Calculated properties

1. Na2AuAsI6 (R3): r2SCAN+rVV10 mean atomic volume 35.3 Å³/atom